Computed values

compound  space group  system  functional  remark  result
BaAl₂As₂O₇  R32, #155  -  r2SCAN  -  shear modulus 26 GPa; Young's modulus 68 GPa
(101̄) ScHf₃S₆ surface  C2/m, #12  terminated by ScHf₃S₆ over ScHf₃S₆  r2SCAN  -  surface energy 0.59 J/m2
Ba4SrSn5O15  P4/mmm  -  r2SCAN + spin-orbit coupling  -  undoped Seebeck coefficient with scattering by density of states (900 K) -861 μV/K
CaMg  Pm3̄m, #221  -  r2SCAN  -  density 1.706 g/cm³; mean distance to the nearest neighbour 3.440 Å; lattice constant a 3.972 Å; mean distance from the Mg site to its 8 nearest neighbours 3.440 Å
Ca2Ir4GaSi3  P-4m2  -  r2SCAN  -  interband ε2 (0.5 eV) 63; interband ε2 (0.75 eV) 41; interband ε2 (1 eV) 37; interband ε2 (1.25 eV) 32; interband ε2 (1.5 eV) 23; interband ε2 (2 eV) 16
WHfO₄  P4/nbm, #125  -  AM05  doubtful: a missing or small moment may come from starting with too little spin, or none  density of states within about 0.4 eV of the Fermi level 0.609 states/eV per atom
PdRhVS₄  Imma, #74  -  r2SCAN  -  volume 17.5 Å³/atom
rhombohedral Y₂C(101̄4)/orthorhombic CaTiO₃(001) interface  -  -  r2SCAN+rVV10 with HSE06 band edges  this method failed a lab check: a barrier's change between two metals on one substrate  electron barrier 0.18 eV; hole barrier 3.75 eV